Simulation summary

r²SCAN+D4 gives FeSi-type GaPd a unit cell volume of 116.7 Å³ and a number of formula units Z of 4.